First-principles data

Formula	Symmetry	Theory	N(EF) including spin-orbit coupling [per eV per atom]
PdSbAs	P2₁3, no. 198	r2SCAN	0.24